Simulation summary

At the HSE06 level, a Si-for-Sb substitution (Si_Sb) in Rb2SbB3O8 (space group #14) (remark: further charges may be stable) shows a (0/-) acceptor level above the valence band of 1.90 eV and a (0/-) acceptor level below the conduction band of 3.77 eV.
At the r2SCAN level, double perovskite Ca2InSbO6 (300 K) shows a third- to second-order force ratio F3/F2 in percent at classical thermal displacements of 15, a % of heat-carrying phonon scattering from 4ph processes of 13 and an off-diagonal contribution to lattice thermal conductivity in percent of 11.